Computed values

BaSrZn2Sn2 (P-3m1) was studied in r2SCAN, where its conventional cell volume equals 179.3 Å³ and its number of formula units Z equals 1.
TiSeS (P-3m1) was studied in r2SCAN+rVV10, where its volume of the unit cell equals 124.4 Å³ and its number of atoms in the cell equals 6.
SrSi2-type barium disilicide was studied in PET-OMAD-S (machine-learned potential), where its volume of the conventional unit cell (12 atoms) equals 297.4 Å³.
Within MACE-MPA-0+D3(BJ) (machine-learned potential), PbSiAs2 (R3m) is found to have a volume of the unit cell (hexagonal axes) of 326.7 Å³ and a number of atoms in the cell of 12.
tantalum nitride (TaN) (P6_3/mmc) was studied in PET-OMat-S (machine-learned potential), where its conventional cell volume (4 atoms) equals 43.00 Å³.
BeHgCdS3 (Imm2) was studied in HSE06, where its unit-cell volume equals 256.2 Å³, its number of atoms in the cell equals 12 and its volume per atom equals 21.35 Å³.
β-cobalt aluminide was studied in PET-OMat-S (machine-learned potential), where its unit cell volume equals 23.18 Å³ and its number of atoms in the cell equals 2.
ZrWN (P3m1) was studied in r2SCAN, where its unit cell volume (Z = 1) equals 41.84 Å³ and its volume per atom equals 13.95 Å³.
Ba2InSbO6 (P4/mmm) was studied in r2SCAN, where its conventional cell volume equals 144.8 Å³ and its number of atoms in the cell equals 10.
Within PBEsol, Ba2Rh2Zn (R-3m) is found to have a unit cell volume (hexagonal axes) of 482.3 Å³ and a number of formula units Z of 3.
Within r2SCAN, Cu3AgCd2Si2Se8 (C2) is found to have a unit-cell volume of 741.6 Å³ and a number of atoms in the cell of 32.
Na2SnGeBr6 (R3) was studied in MACE-MPA-0+D3(BJ) (machine-learned potential), where its conventional cell volume (hexagonal axes) equals 918.5 Å³ and its number of atoms in the cell equals 30.
ZrNbAlC (P-6m2) was studied in r2SCAN, where its unit-cell volume equals 126.4 Å³ and its number of atoms in the cell equals 8.
Within r2SCAN+rVV10, BaCuTeF (P2_1/m) is found to have a unit cell volume (8 atoms) of 180.3 Å³ and a volume per atom of 22.54 Å³.
Within HISS+SOC, BaCuZn2 (R-3m) is found to have a unit cell volume (hexagonal axes) of 293.6 Å³ and a number of atoms in the cell of 12.
Within PET-OMat-S (machine-learned potential), Ba3FeRuO8 (R3m) is found to have a unit cell volume (hexagonal axes, 39 atoms) of 665.1 Å³.